Computed values

## PtNa2TeO6 [P-31c, no. 163]
r²SCAN results
hole mass (in the ab plane): 9.6 m_e
hole mass (along c): 34 m_e